compound & symmetry & theory & remark & result \\
\hline
Ir10NiAg & I4/mmm & r2SCAN+rVV10 & - & cell volume V 336.6 Å³; number of formula units Z 2 \\
Fe$_{2}$Pt$_{3}$ & #43 & PET-OMat-S (machine-learned potential) & - & unit-cell volume (Z = 8) 584.0 Å³ \\
La$_{4}$Bi$_{2}$S$_{9}$ & #62 & r2SCAN+rVV10 & - & conventional cell volume (Z = 4) 1479 Å³; volume per atom 24.65 Å³ \\
Hf$_{3}$Co & #123 & r²SCAN & - & unit cell volume (4 atoms) 74.49 Å³ \\
Sn$_{2}$CSi$_{5}$ & #35 & LDA & - & unit cell volume (16 atoms) 320.1 Å³ \\
Ba3AlO5 & I4/mcm & r²SCAN & - & conventional cell volume 609.5 Å³; number of atoms in the cell 36; volume per atom 16.93 Å³ \\
In$_{5}$P$_{2}$As$_{3}$ & #44 & GFN1-xTB (tight binding) & - & unit cell volume 548.0 Å³; number of formula units Z 2 \\
Ti$_{6}$SiSn$_{2}$ & #189 & r2SCAN+SOC & - & unit-cell volume 160.8 Å³; number of formula units Z 1 \\
NaAuTe & #194 & PBEsol & - & unit cell volume 157.1 Å³; number of formula units Z 2 \\
CdP2 & Pna21 & r²SCAN & - & conventional cell volume 280.2 Å³; number of atoms in the cell 12 \\
AgSbSe$_{2}$ & #15 & r2SCAN+rVV10 & - & unit cell volume (Z = 8) 809.6 Å³ \\
BaSr$_{5}$Mg$_{2}$Ag$_{4}$ & #139 & PET-MAD-S 1.6 (machine-learned potential) & - & unit cell volume 777.3 Å³; number of atoms in the cell 24 \\
Ga2PSb & P-4m2 & PBE+D3(BJ) & - & unit cell volume (4 atoms) 98.50 Å³; volume per atom 24.62 Å³ \\
GeSnAs$_{2}$ & #160 & PBE+D3(BJ) & - & cell volume V (hexagonal axes) 348.5 Å³; number of formula units Z 3 \\
Ti3GeN2 & P63/mmc & PBEsol & - & conventional cell volume 136.4 Å³; number of atoms in the cell 12; volume per atom 11.37 Å³ \\
Zn$_{2}$SeTe & #160 & Stillinger-Weber (force field) & - & volume of the unit cell (hexagonal axes) 307.7 Å³; number of formula units Z 3 \\
Ge$_{5}$OSe$_{4}$ & #147 & r2SCAN+rVV10 & - & conventional cell volume 1320 Å³; number of atoms in the cell 60 \\
R8 Si & - & r²SCAN & - & volume of the conventional unit cell (hexagonal axes, 24 atoms) 437.8 Å³ \\
TaMo$_{5}$ & #164 & r²SCAN & - & volume of the unit cell 95.83 Å³; number of formula units Z 1 \\
Cs$_{2}$PbGe$_{2}$Te$_{4}$ & #12 & SevenNet-0 (machine-learned potential) & doubtful: it relaxed to a cell whose proportions differ from the given one's by over 8% & volume of the unit cell (Z = 2) 707.3 Å³; volume per atom 39.29 Å³ \\
Hf$_{6}$NiTe$_{2}$ & #189 & r²SCAN & - & volume of the unit cell (Z = 1) 183.6 Å³ \\
InAlO$_{3}$ & #8 & PBEsol & - & unit cell volume (20 atoms) 227.8 Å³; volume per atom 11.39 Å³ \\
TlAuS & Pnma & r2SCAN+rVV10 & - & unit cell volume (12 atoms) 284.8 Å³ \\
LiPt & Pm-3m & PBE & - & unit cell volume (2 atoms) 25.65 Å³; volume per atom 12.82 Å³ \\
AlGa3H12 & R-3m & PBEsol & - & unit cell volume (hexagonal axes) 577.1 Å³; number of formula units Z 3 \\
CdHg2ZnS4 & P1 & HSE06 & - & cell volume V 388.3 Å³; number of formula units Z 2; volume per atom 24.27 Å³ \\
RbLiZnS$_{2}$ & #119 & r²SCAN & - & cell volume 216.0 Å³; number of atoms in the cell 10; volume per atom 21.60 Å³ \\
RbKAgF4 & Cmcm & r²SCAN & - & volume of the unit cell 514.6 Å³; number of formula units Z 4 \\
SrCaF$_{4}$ & #123 & PBEsol & - & volume of the unit cell 87.74 Å³; number of formula units Z 1; volume per atom 14.62 Å³ \\
WO$_{3}$ & #167 & PET-MAD-S 1.6 (machine-learned potential) & - & unit cell volume (hexagonal axes) 318.2 Å³; number of formula units Z 6; volume per atom 13.26 Å³ \\
tetrataenite (NiFe) & - & OFR2 & - & cell volume V 21.65 Å³; number of atoms in the cell 2 \\
Mo & #229 & PBE & - & unit cell volume (2 atoms) 31.52 Å³; volume per atom 15.76 Å³ \\